crystal & space group & theory & conventional cell volume [Å³] & number of formula units Z \\
\hline
CaTe2O5 & Pbcn & r²SCAN & 559.0 & 4 \\